| compound | symmetry | system | functional | remark | result |
|---|---|---|---|---|---|
| CaAgBi intermetallic | P6$_{3}$/mmc | - | r2SCAN+rVV10 | - | stiffness coefficient c$_{11}$ 104 GPa; stiffness coefficient c$_{12}$ 58.1 GPa; stiffness coefficient c$_{13}$ 21.8 GPa; stiffness coefficient c$_{33}$ 50.3 GPa; stiffness coefficient c$_{44}$ 19.2 GPa |
| LaVGe | P4/nmm | - | DFT-r2SCAN | - | DOS(E$_{F}$) 0.66 per eV per atom |
| TiPd2Bi | P4/mmm | - | DFT-r2SCAN | - | reflectivity at 450 nm 52 %; reflectivity at 550 nm 59 %; reflectivity at 633 nm 61 %; reflectivity at 650 nm 61 % |
| magnesium cadmium mercury telluride MgCdHgTe$_{3}$ | P$\bar{4}$m2 | manganese replacing cadmium (MnCd), 1 out of 4 | DFT-PBEsol | - | total spin magnetic moment of the cell 5 Bohr magnetons; maximum site-projected spin moment 4.146 Bohr magnetons |
| Y$_{3}$Pt$_{3}$InSn$_{2}$ intermetallic | Amm2 | - | DFT-r2SCAN | - | optical dielectric constant (real part, 633 nm) 5.4; dielectric loss factor ε″ at 633 nm wavelength 20 |
| NaCl-type GaN | - | - | DFT-r2SCAN | - | relative energy of the sphalerite-type modification -468 meV per atom |
| ScP on AlN(10-10) | - | - | DFT-r2SCAN | - | γ$_{int}$ 2.53 J/m² |
| WPdPt$_{6}$ intermetallic | P4/mmm | - | DFT-r2SCAN | - | density of states at the Fermi energy including spin-orbit interaction 0.75 per eV per atom |
| AuCu6Sn5 | P-6m2 | neutral Sn vacancy (site 3 of 3), 36-atom cell | AM05 | - | electronic DOS in a window of about ±0.4 eV centered on the Fermi energy 0.365 states/eV per atom |
| ScIn(AsO₄)₂ | I4̄m2, No. 119 | (100) surface, terminated by 2 O over ScInAs₂O₄ | DFT-r2SCAN | - | outward relaxation of surface O atoms relative to the slab center -0.01 Å |
| Ca$_{3}$AgZn$_{2}$ intermetallic | P4/mmm | - | DFT-r2SCAN | - | reflectance trough wavelength 540 nm; reflectance at the dip 41 % |
| lithium lanthanum yttrium telluride Li$_{2}$LaYTe$_{4}$ | P2/m | - | r2SCAN+rVV10 | - | shortest Li–Te bond length 3.01 Å; shortest Y–Te bond length 3.09 Å; shortest La–Te bond length 3.19 Å |
| CuLa$_{2}$LiO$_{2}$S$_{2}$ | P$\bar{4}$m2 | - | DFT-HSE06 | doubtful: it includes the strain energy of another functional's geometry | formation energy -2.44 eV/atom |
| FMnO$_{3}$Ta | P$\bar{1}$ | - | r2SCAN+U | - | hole mass m$_{h}$ at 13° off the b-axis 6.3 m0; hole mass 19° off the a-axis 8.2 m0; effective hole mass along a direction tilted 16° from the normal to the a–b plane 9.1 m0 |
| BaFeGe$_{2}$Mn$_{4}$Sb | P4/mmm | oxygen interstitial (O$_{\mathrm{i}}$) | DFT-r2SCAN | - | O binding energy (one added atom) 2.50 eV; partial atomic volume of a single added O atom 3.2 Å3; O-induced change in net cell magnetic moment (one atom added) 0.13 Bohr magnetons |
| lithium zinc palladium fluoride LiZnPdF$_{6}$ | P4$_{2}$nm | - | DFT-r2SCAN | - | formation energy -2.22 eV/atom |
| CoSn$_{2}$ intermetallic | I4/mcm | - | DFT-r2SCAN | - | density of states at the Fermi energy including spin-orbit interaction 0.30 per eV per atom |
| Ti$_{6}$PdIn intermetallic | Pm$\bar{3}$ | - | DFT-r2SCAN | - | Ti 3d projected DOS at the Fermi level (states/eV per Ti atom) 1.19; Pd 4d projected DOS at the Fermi level (states/eV per Pd atom) 0.15; In 5s projected DOS at the Fermi level (states/eV per In atom) 0.029; In 5p projected DOS at the Fermi level (states/eV per In atom) 0.20 |
| Hf2NbSnS8 | P2/m | sheet, 2 layers | TM | - | vacuum work function 5.52 eV |
| La$_{5}$YCo$_{3}$ intermetallic | C2/m | - | DFT-r2SCAN | - | average partial charge on lanthanum by Bader partitioning 0.85 e; average partial charge on yttrium by Bader partitioning 1.22 e; average partial charge on cobalt by Bader partitioning -1.83 e |
| indium tungsten oxide InWO$_{4}$ | Cmmm | absolute temperature 600 K | r2SCAN+U | - | median group velocity of heat-carrying phonons along the direction of lowest thermal conductivity 2.4 km s⁻¹; median lifetime of heat-carrying phonons along the direction of lowest thermal conductivity 7.1 ps |
| copper gallium aluminum telluride Cu$_{2}$GaAlTe$_{4}$ | I$\bar{4}$ | tellurium vacancy (VTe) | DFT-HSE06 | - | trap level E$_{t}$ − E$_{v}$ (2+/0) 0.04 eV; trap depth E$_{c}$ − E$_{t}$ (2+/0) 1.55 eV; trap level E$_{t}$ − E$_{v}$ (0/2-) 1.06 eV; trap depth E$_{c}$ − E$_{t}$ (0/2-) 0.53 eV |
| cesium lanthanum copper selenide CsLa$_{2}$CuSe$_{4}$ | Cmcm | - | r2SCAN + SOC | - | hole-band spin splitting 0.00 meV; VB spin-splitting coefficient α 0.00 eV Å; conduction-band spin splitting Δ$_{c}$ 0.00 meV; conduction-band spin-splitting coefficient α 0.00 eV Å |
| CaRe4Si2 | Cmmm | - | DFT-r2SCAN | - | density 11.81 g/cc; formation energy ΔE$_{cp}$ relative to the most competing phases 53 meV per atom; energy of cohesion 6.24 eV/atom; total DOS at the Fermi energy 0.72 per eV per atom |